{"compound": "Sr2FeTeO6", "space_group": "P-1", "method": "r²SCAN+U", "field gradient Vzz (Sr) [×10²¹ V/m²]": -3.79, "field gradient's asymmetry (Sr)": 0.40, "quadrupole coupling size (Sr) [MHz]": 27.9, "highest NQR line (Sr) [MHz]": 4.59, "field gradient Vzz (Fe) [×10²¹ V/m²]": 16.5, "field gradient's asymmetry (Fe)": 0.01}
{"compound": "alpha-trilithium hexafluoroaluminate", "method": "r2SCAN", "field gradient Vzz (Al) [×10²¹ V/m²]": 0.53, "field gradient's asymmetry (Al)": 0.24, "quadrupole coupling size (Al) [MHz]": 1.87, "highest NQR line (Al) [MHz]": 0.556}
{"compound": "Mn3(AsO4)(OH)4", "space_group": "Pnma", "method": "r²SCAN+U", "field gradient Vzz (As) [×10²¹ V/m²]": 0.49, "field gradient's asymmetry (As)": 0.43, "quadrupole coupling size (As) [MHz]": 3.72, "highest NQR line (As) [MHz]": 1.91}
{"compound": "FeCo14Ga", "space_group": "Cmmm", "method": "r2SCAN", "field gradient Vzz (Fe) [×10²¹ V/m²]": 1.31, "field gradient's asymmetry (Fe)": 0.31, "field gradient Vzz (Ga) [×10²¹ V/m²]": 1.14, "field gradient's asymmetry (Ga)": 0.12, "quadrupole coupling size (Ga) [MHz]": 4.71, "highest NQR line (Ga) [MHz]": 2.36}
{"compound": "Mg2InTaN4", "space_group": "I-42m", "method": "r2SCAN", "field gradient Vzz (Mg) [×10²¹ V/m²]": -0.175, "field gradient's asymmetry (Mg)": 0.00, "quadrupole coupling size (Mg) [MHz]": 0.843, "highest NQR line (Mg) [MHz]": 0.253, "field gradient Vzz (In) [×10²¹ V/m²]": 4.95, "field gradient's asymmetry (In)": 0.00}
{"compound": "ScZn4Ga", "space_group": "P6/mmm", "method": "r2SCAN", "field gradient Vzz (Sc) [×10²¹ V/m²]": -0.82, "field gradient's asymmetry (Sc)": 0.00, "quadrupole coupling size (Sc) [MHz]": 4.37, "highest NQR line (Sc) [MHz]": 0.936, "field gradient Vzz (Zn) [×10²¹ V/m²]": 5.85, "field gradient's asymmetry (Zn)": 0.00}
{"compound": "Ti3Mn3GeSi2", "space_group": "P-62m", "method": "r2SCAN", "field gradient Vzz (Ti) [×10²¹ V/m²]": 0.94, "field gradient's asymmetry (Ti)": 0.59, "quadrupole coupling size (Ti) [MHz]": 5.61, "highest NQR line (Ti) [MHz]": 1.16, "field gradient Vzz (Mn) [×10²¹ V/m²]": 1.51, "field gradient's asymmetry (Mn)": 0.10}
{"compound": "Er2Mg3Ru", "space_group": "P4/mmm", "method": "r2SCAN", "field gradient Vzz (Ru) [×10²¹ V/m²]": 6.56, "field gradient's asymmetry (Ru)": 0.00, "quadrupole coupling size (Ru) [MHz]": 73.0, "highest NQR line (Ru) [MHz]": 21.9}
{"compound": "SrMgRhZn2", "space_group": "P4/mmm", "method": "r2SCAN", "field gradient Vzz (Sr) [×10²¹ V/m²]": -0.23, "field gradient's asymmetry (Sr)": 0.00, "quadrupole coupling size (Sr) [MHz]": 1.67, "highest NQR line (Sr) [MHz]": 0.279, "field gradient Vzz (Mg) [×10²¹ V/m²]": -3.53, "field gradient's asymmetry (Mg)": 0.00}
{"compound": "MgRuSi", "space_group": "P4/nmm", "method": "r2SCAN", "field gradient Vzz (Mg) [×10²¹ V/m²]": -1.65, "field gradient's asymmetry (Mg)": 0.00, "quadrupole coupling size (Mg) [MHz]": 7.93, "highest NQR line (Mg) [MHz]": 2.38, "field gradient Vzz (Ru) [×10²¹ V/m²]": 8.71, "field gradient's asymmetry (Ru)": 0.00}
{"compound": "SrMgAgAu2", "space_group": "I-4m2", "method": "r2SCAN", "field gradient Vzz (Sr) [×10²¹ V/m²]": 3.68, "field gradient's asymmetry (Sr)": 0.00, "quadrupole coupling size (Sr) [MHz]": 27.1, "highest NQR line (Sr) [MHz]": 4.52, "field gradient Vzz (Mg) [×10²¹ V/m²]": -0.04}
{"compound": "La2In3Sn", "space_group": "Pmm2", "method": "r2SCAN", "field gradient Vzz (Sn) [×10²¹ V/m²]": -11.5, "field gradient's asymmetry (Sn)": 0.14}
{"compound": "RbTl2WF6", "space_group": "C2/m", "method": "r²SCAN+U", "field gradient Vzz (Rb) [×10²¹ V/m²]": -6.06, "field gradient's asymmetry (Rb)": 0.32, "quadrupole coupling size (Rb) [MHz]": 19.5, "highest NQR line (Rb) [MHz]": 9.94, "field gradient Vzz (Tl) [×10²¹ V/m²]": 4.40, "field gradient's asymmetry (Tl)": 0.57}
{"compound": "KHF", "space_group": "C2/m", "method": "r²SCAN+rVV10", "field gradient Vzz (K) [×10²¹ V/m²]": 3.01, "field gradient's asymmetry (K)": 0.04, "quadrupole coupling size (K) [MHz]": 4.39, "highest NQR line (K) [MHz]": 2.20, "field gradient Vzz (H) [×10²¹ V/m²]": 2.89, "field gradient's asymmetry (H)": 0.01}
{"compound": "Y5Ni2Se2", "space_group": "Cmce", "method": "r2SCAN", "field gradient Vzz (Ni) [×10²¹ V/m²]": 4.54, "field gradient's asymmetry (Ni)": 0.42, "quadrupole coupling size (Ni) [MHz]": 17.8, "highest NQR line (Ni) [MHz]": 9.16, "field gradient Vzz (Se) [×10²¹ V/m²]": -2.61, "field gradient's asymmetry (Se)": 0.81}
{"compound": "LaMnN3", "space_group": "P-1", "method": "r2SCAN", "field gradient Vzz (La) [×10²¹ V/m²]": 8.44, "field gradient's asymmetry (La)": 0.16, "quadrupole coupling size (La) [MHz]": 42.1, "highest NQR line (La) [MHz]": 8.99, "field gradient Vzz (Mn) [×10²¹ V/m²]": 5.88, "field gradient's asymmetry (Mn)": 0.30}
{"compound": "MnIr3", "space_group": "C2/m", "method": "r2SCAN", "field gradient Vzz (Mn) [×10²¹ V/m²]": 1.65, "field gradient's asymmetry (Mn)": 0.42, "quadrupole coupling size (Mn) [MHz]": 13.2, "highest NQR line (Mn) [MHz]": 3.82}
{"compound": "Na3PuSb2Te6", "space_group": "C2/m", "method": "r²SCAN+rVV10", "field gradient Vzz (Sb) [×10²¹ V/m²]": -1.40, "field gradient's asymmetry (Sb)": 0.32, "quadrupole coupling size (Sb) [MHz]": 18.4, "highest NQR line (Sb) [MHz]": 5.42}
{"compound": "BaMgWF7", "space_group": "P2_1/c", "method": "r²SCAN+U", "field gradient Vzz (Ba) [×10²¹ V/m²]": 5.10, "field gradient's asymmetry (Ba)": 0.82, "quadrupole coupling size (Ba) [MHz]": 29.1, "highest NQR line (Ba) [MHz]": 16.1, "field gradient Vzz (Mg) [×10²¹ V/m²]": -1.05, "field gradient's asymmetry (Mg)": 0.38}
{"compound": "Sr2Mg2Ga", "space_group": "C2/c", "method": "r2SCAN", "field gradient Vzz (Sr) [×10²¹ V/m²]": -1.73, "field gradient's asymmetry (Sr)": 0.34, "quadrupole coupling size (Sr) [MHz]": 12.8, "highest NQR line (Sr) [MHz]": 2.11, "field gradient Vzz (Mg) [×10²¹ V/m²]": 0.99, "field gradient's asymmetry (Mg)": 0.66}
{"compound": "MgFeV(P2O7)2", "space_group": "P1", "method": "r²SCAN+U", "field gradient Vzz (V) [×10²¹ V/m²]": 7.82, "field gradient's asymmetry (V)": 0.72, "quadrupole coupling size (V) [MHz]": 9.84, "highest NQR line (V) [MHz]": 1.99}
{"compound": "KPuO3Cl", "space_group": "Cmcm", "method": "r²SCAN+U", "field gradient Vzz (K) [×10²¹ V/m²]": -1.29, "field gradient's asymmetry (K)": 0.37, "quadrupole coupling size (K) [MHz]": 1.88, "highest NQR line (K) [MHz]": 0.961, "field gradient Vzz (Cl) [×10²¹ V/m²]": -4.34, "field gradient's asymmetry (Cl)": 0.63}
{"compound": "K3SmGa3B12S12I", "space_group": "P6_322", "method": "r2SCAN", "field gradient Vzz (K) [×10²¹ V/m²]": -1.19, "field gradient's asymmetry (K)": 0.69, "quadrupole coupling size (K) [MHz]": 1.73, "highest NQR line (K) [MHz]": 0.932, "field gradient Vzz (Ga) [×10²¹ V/m²]": -5.87, "field gradient's asymmetry (Ga)": 0.76}
{"compound": "diindium tritelluride (In2Te3)", "space_group": "Imm2", "method": "r²SCAN+rVV10", "field gradient Vzz (In) [×10²¹ V/m²]": -7.09, "field gradient's asymmetry (In)": 0.17, "quadrupole coupling size (In) [MHz]": 132, "highest NQR line (In) [MHz]": 22.0}
{"compound": "Y2WCoSi2C", "space_group": "Cm", "method": "r2SCAN", "field gradient Vzz (W) [×10²¹ V/m²]": -24.2, "field gradient's asymmetry (W)": 0.90, "field gradient Vzz (Co) [×10²¹ V/m²]": -2.51, "field gradient's asymmetry (Co)": 0.88, "quadrupole coupling size (Co) [MHz]": 25.5, "highest NQR line (Co) [MHz]": 5.00}
{"compound": "BaLaAu2Sb2", "space_group": "P6_3/mmc", "method": "r²SCAN+rVV10", "field gradient Vzz (Ba) [×10²¹ V/m²]": 0.22, "field gradient's asymmetry (Ba)": 0.00, "quadrupole coupling size (Ba) [MHz]": 1.27, "highest NQR line (Ba) [MHz]": 0.636, "field gradient Vzz (La) [×10²¹ V/m²]": 4.80, "field gradient's asymmetry (La)": 0.00}
{"compound": "Mg2NbRh3", "space_group": "P4/mmm", "method": "r2SCAN", "field gradient Vzz (Mg) [×10²¹ V/m²]": 0.08, "field gradient's asymmetry (Mg)": 0.00, "quadrupole coupling size (Mg) [MHz]": 0.392, "highest NQR line (Mg) [MHz]": 0.118, "field gradient Vzz (Nb) [×10²¹ V/m²]": 4.89, "field gradient's asymmetry (Nb)": 0.00}
{"compound": "FeSb2", "space_group": "I4/mcm", "method": "r2SCAN", "field gradient Vzz (Fe) [×10²¹ V/m²]": -1.08, "field gradient's asymmetry (Fe)": 0.00, "field gradient Vzz (Sb) [×10²¹ V/m²]": -8.84, "field gradient's asymmetry (Sb)": 0.15, "quadrupole coupling size (Sb) [MHz]": 116, "highest NQR line (Sb) [MHz]": 34.7}
{"compound": "MgCl2·10H2O", "space_group": "C2/m", "method": "r²SCAN+rVV10", "field gradient Vzz (Mg) [×10²¹ V/m²]": -0.44, "field gradient's asymmetry (Mg)": 0.30, "quadrupole coupling size (Mg) [MHz]": 2.11, "highest NQR line (Mg) [MHz]": 0.622, "field gradient Vzz (Cl) [×10²¹ V/m²]": -1.76, "field gradient's asymmetry (Cl)": 0.83}
{"compound": "magnesium sulfite (MgSO3)", "space_group": "R-3", "method": "r2SCAN", "field gradient Vzz (Mg) [×10²¹ V/m²]": 1.04, "field gradient's asymmetry (Mg)": 0.89, "quadrupole coupling size (Mg) [MHz]": 4.99, "highest NQR line (Mg) [MHz]": 1.34, "field gradient Vzz (S) [×10²¹ V/m²]": -22.4, "field gradient's asymmetry (S)": 0.01}
{"compound": "NaSrAg2Te4", "space_group": "I4mm", "method": "r²SCAN+rVV10", "field gradient Vzz (Sr) [×10²¹ V/m²]": 2.15, "field gradient's asymmetry (Sr)": 0.00, "quadrupole coupling size (Sr) [MHz]": 15.9, "highest NQR line (Sr) [MHz]": 2.65}
{"compound": "Y6As2P3S", "space_group": "C2/m", "method": "r2SCAN", "field gradient Vzz (As) [×10²¹ V/m²]": 0.67, "field gradient's asymmetry (As)": 0.34, "quadrupole coupling size (As) [MHz]": 5.02, "highest NQR line (As) [MHz]": 2.56, "field gradient Vzz (S) [×10²¹ V/m²]": -0.79, "field gradient's asymmetry (S)": 0.59}